1. Ba3MgRu2O9 (P-3m1): r2SCAN meta-GGA field gradient Vzz (Mg) -0.015 ×10²¹ V/m², field gradient's asymmetry (Mg) 0.00, quadrupole coupling size (Mg) 0.071 MHz, highest NQR line (Mg) 0.021 MHz, field gradient Vzz (Ru) -0.62 ×10²¹ V/m², field gradient's asymmetry (Ru) 0.00